First-principles data

CuMg4O5 [I4/mmm, no. 139], substitutional bismuth on the copper site, substituted fraction x = 1/5 | DFT-r2SCAN | lattice constant a 2.986 Å | lattice constant c 21.80 Å | mean distance from the doped site to its 6 nearest neighbours 2.285 Å | change in volume per atom 4.588 %